First-principles data

TaPd7 (space group Fm-3m) by PBEsol+DMFT -> Sommerfeld coefficient γ 9.440 mJ/(mol K²)
a-Pb$_{27.3}$O$_{54.5}$Ga$_{18.2}$ by r2SCAN+rVV10 (remark: a learned potential made the glass) -> vibrational entropy at 300 K 3.48 k_B per atom, zero-point energy 52.7 meV/atom
rhombohedral AgZr$_4$S$_8$ (space group R$\bar{3}$m) by r²SCAN -> energy above hull (E$_{hull}$) 55 meV/atom, cohesive energy of the solid 5.39 eV per atom, electronic DOS g(E$_F$) 0.41 per eV per atom, γ$_{bare}$ 12.7 mJ/(mol K²), calculated density 4.00 g/cm^3
orthorhombic Mg$_2$Ag$_5$Zn (space group Pbam) by r²SCAN -> energy above hull (E$_{hull}$) 11 meV/atom, cohesive energy of the solid 2.53 eV per atom, electronic DOS g(E$_F$) 0.26 per eV per atom, γ$_{bare}$ 4.96 mJ/(mol K²), calculated density 7.94 g/cm^3
cubic Sr$_4$Mg$_6$F$_{19}$ (space group I23) by r²SCAN -> heat capacity at constant volume (50 K) 128 J/(mol K), heat capacity at constant volume (100 K) 310 J/(mol K), heat capacity at constant volume (200 K) 531 J/(mol K), heat capacity at constant volume (298 K) 621 J/(mol K), heat capacity at constant volume (600 K) 693 J/(mol K), heat capacity at constant volume (1000 K) 713 J/(mol K)
orthorhombic EuZn$_2$ (space group Imma) by r²SCAN -> energy above hull (E$_{hull}$) 0.0 meV/atom, cohesive energy of the solid 2.03 eV per atom, electronic DOS g(E$_F$) 0.72 per eV per atom, γ$_{bare}$ 5.07 mJ/(mol K²), calculated density 7.25 g/cm^3
FeTa2O6 (space group P42/mnm) by r2SCAN+U -> heat capacity at constant volume (50 K) 27.0 J/(mol K), heat capacity at constant volume (100 K) 71.1 J/(mol K), heat capacity at constant volume (200 K) 136.8 J/(mol K), heat capacity at constant volume (298 K) 171.0 J/(mol K), heat capacity at constant volume (600 K) 207.9 J/(mol K), heat capacity at constant volume (1000 K) 217.8 J/(mol K)
Zr2AuAl2 (space group C2/m) by r²SCAN -> energy above hull (E$_{hull}$) 33 meV/atom, cohesive energy of the solid 5.01 eV per atom, electronic DOS g(E$_F$) 0.42 per eV per atom, γ$_{bare}$ 4.90 mJ/(mol K²), calculated density 7.51 g/cm^3, formation energy with SOC -0.635 eV per atom
eta-carbide Nb$_4$Ni$_2$C by r²SCAN -> phonon contribution to the entropy (T = 50 K) 11.9 J/(mol K), phonon contribution to the entropy (T = 100 K) 53.2 J/(mol K), phonon contribution to the entropy (T = 200 K) 133.0 J/(mol K), phonon contribution to the entropy (T = 298 K) 190.4 J/(mol K), phonon contribution to the entropy (T = 600 K) 303.1 J/(mol K), phonon contribution to the entropy (T = 1000 K) 390.6 J/(mol K)
EuCoAs2 (space group Cmcm) by r²SCAN -> energy above hull (E$_{hull}$) 22 meV/atom, cohesive energy of the solid 3.93 eV per atom, electronic DOS g(E$_F$) 0.67 per eV per atom, γ$_{bare}$ 6.32 mJ/(mol K²), calculated density 7.95 g/cm^3
trigonal Sr$_3$Ni$_2$Cu$_2$P$_4$ (space group P$\bar{3}$m1) by r²SCAN -> energy above hull (E$_{hull}$) 59 meV/atom, cohesive energy of the solid 4.13 eV per atom, electronic DOS g(E$_F$) 0.33 per eV per atom, γ$_{bare}$ 8.5 mJ/(mol K²), calculated density 4.97 g/cm^3
orthorhombic PtCuAl (space group Fdd2) by r²SCAN -> energy above hull (E$_{hull}$) 75 meV/atom, cohesive energy of the solid 5.05 eV per atom, electronic DOS g(E$_F$) 0.20 per eV per atom, γ$_{bare}$ 1.41 mJ/(mol K²), calculated density 11.7 g/cm^3, formation energy with SOC -0.645 eV per atom
DyNi2Ge2 (space group I4/mmm) by PBEsol+DMFT -> Sommerfeld coefficient γ 8.480 mJ/(mol K²)
monoclinic MgHgSe$_2$ (space group P2$_1$/m) by r2SCAN+rVV10 -> heat capacity at constant volume (50 K) 41.6 J/(mol K), heat capacity at constant volume (100 K) 71.2 J/(mol K), heat capacity at constant volume (200 K) 90.4 J/(mol K), heat capacity at constant volume (298 K) 95.2 J/(mol K), heat capacity at constant volume (600 K) 98.8 J/(mol K), heat capacity at constant volume (1000 K) 99.2 J/(mol K)
monoclinic CoSc$_2$VN$_4$ (space group P2$_1$/c) by PET-MAD, harmonic, on a structure that the potential relaxed and DFT didn't -> MLIP ratio of the top to the bottom of the first phonon gap (1 if gapless) 1.01, E$_{ZP}$ (ML potential) 71.8 meV/atom, MLIP vibrational entropy S$_{vib}$ at 298 K 128.0 J/(mol K)
orthorhombic Nb$_5$Ga (space group Cmmm) by r²SCAN -> energy above hull (E$_{hull}$) 38 meV/atom, cohesive energy of the solid 5.98 eV per atom, electronic DOS g(E$_F$) 0.85 per eV per atom, γ$_{bare}$ 11.94 mJ/(mol K²), calculated density 8.46 g/cm^3
(111) fcc Co surface, thickness t = 10.0 Å by PBEsol+DMFT -> Sommerfeld coefficient γ 14.42 mJ/(mol K²)
tetragonal KCl$_2$F$_8$ (space group I422) by r²SCAN -> energy above hull (E$_{hull}$) 70 meV/atom, cohesive energy of the solid 2.03 eV per atom, electronic DOS g(E$_F$) 1.01 per eV per atom, γ$_{bare}$ 26.3 mJ/(mol K²), calculated density 2.21 g/cm^3
rhombohedral Pd$_5$Ni (space group R32) by PBEsol+DMFT -> Sommerfeld coefficient γ 42.282 mJ/(mol K²)
tetragonal FeGa$_4$Al (space group I4/mcm), uniaxial strain ε = +1% along [110] by PBEsol+DMFT -> Sommerfeld coefficient γ 15.102 mJ/(mol K²)
C14 TiMn$_2$ by r²SCAN -> energy above hull (E$_{hull}$) 0.0 meV/atom, cohesive energy of the solid 3.85 eV per atom, electronic DOS g(E$_F$) 0.56 per eV per atom, γ$_{bare}$ 3.96 mJ/(mol K²), calculated density 6.16 g/cm^3
Mg2Pd3Sn3 (space group P63/mcm) by r²SCAN -> energy above hull (E$_{hull}$) 103 meV/atom, cohesive energy of the solid 3.65 eV per atom, electronic DOS g(E$_F$) 0.36 per eV per atom, γ$_{bare}$ 6.72 mJ/(mol K²), calculated density 7.66 g/cm^3, formation energy with SOC -0.451 eV per atom
tetragonal Zr$_5$Bi$_4$ (space group I4/m) by r2SCAN+rVV10 -> energy above hull (E$_{hull}$) 89 meV/atom, cohesive energy of the solid 4.87 eV per atom, electronic DOS g(E$_F$) 0.77 per eV per atom, γ$_{bare}$ 16.38 mJ/(mol K²), calculated density 8.84 g/cm^3, formation energy with SOC -0.389 eV per atom
monoclinic Mo$_3$VSe$_4$Te$_4$ (space group Pm) by PBEsol+DMFT -> Sommerfeld coefficient γ 13.10 mJ/(mol K²)
monoclinic RbPbMoO$_5$ (space group C2/c) by r²SCAN -> energy above hull (E$_{hull}$) 79 meV/atom, cohesive energy of the solid 4.76 eV per atom, electronic DOS g(E$_F$) 0.06 per eV per atom, γ$_{bare}$ 1.20 mJ/(mol K²), calculated density 5.16 g/cm^3, formation energy with SOC -1.800 eV per atom
Cs2RbH3 (space group P-3m1), temperature: 300 by self-consistent phonons (a learned potential corrected by r2SCAN, on DFT's structure as the potential relaxed it when warm) -> SCPH lowest static phonon frequency of the superlattice at room temperature with an interatomic potential corrected to the r2SCAN level 16 cm^-1, static ω of the softest cell-doubling phonon (T = 300 K, SCPH, r²SCAN-corrected ML potential) 17 cm^-1, static-limit frequency of the softest q = 0 optical phonon at room temperature from SCPH with a machine-learned force field corrected to r²SCAN 61 cm^-1, lattice anharmonicity σ for thermal plus zero-point displacements at room temperature by SCPH with an r2SCAN-corrected machine-learning force field 0.39, vibrational free energy at room temperature from SCPH with an r2SCAN-corrected potential -10.9 meV/atom, SCPH phonon entropy S$_{ph}$(300 K) from an ML potential with an r²SCAN correction 204.6 J/(mol K)
Y2PdPtGa4 (space group Amm2) by r²SCAN -> energy above hull (E$_{hull}$) 2 meV/atom, cohesive energy of the solid 4.61 eV per atom, electronic DOS g(E$_F$) 0.36 per eV per atom, γ$_{bare}$ 6.88 mJ/(mol K²), calculated density 8.60 g/cm^3, formation energy with SOC -0.931 eV per atom
(110) tetragonal Co$_2$PdAl$_3$ surface (space group P4/mmm), thickness t = 7.9 Å by PBEsol+DMFT -> Sommerfeld coefficient γ 22.350 mJ/(mol K²)
tetragonal TaMnIr$_2$ (space group P4/mmm) by r²SCAN -> energy above hull (E$_{hull}$) 0.0 meV/atom, cohesive energy of the solid 6.96 eV per atom, electronic DOS g(E$_F$) 0.54 per eV per atom, γ$_{bare}$ 5.08 mJ/(mol K²), calculated density 17.39 g/cm^3, formation energy with SOC -0.604 eV per atom
rhombohedral La$_8$AsP$_3$Te$_4$ (space group R$\bar{3}$m) by r2SCAN+rVV10 -> energy above hull (E$_{hull}$) 1 meV/atom, cohesive energy of the solid 5.51 eV per atom, electronic DOS g(E$_F$) 0.44 per eV per atom, γ$_{bare}$ 16.5 mJ/(mol K²), calculated density 6.04 g/cm^3, formation energy with SOC -1.909 eV per atom
rhombohedral Ca$_3$Cu$_2$Zn$_7$ (space group R$\bar{3}$m) by r²SCAN -> energy above hull (E$_{hull}$) 31 meV/atom, cohesive energy of the solid 2.28 eV per atom, electronic DOS g(E$_F$) 0.47 per eV per atom, γ$_{bare}$ 13.3 mJ/(mol K²), calculated density 5.49 g/cm^3
alpha-Sr2CrO4 (space group I4/mmm) by PBEsol+DMFT at 600 K -> magnetic-ion contribution to the states at the poorer edge of the DMFT gap (0 if there is no gap or a wide band sets it) 0.00 %, electronic heat capacity coefficient by DMFT 44.17 mJ/(mol K²)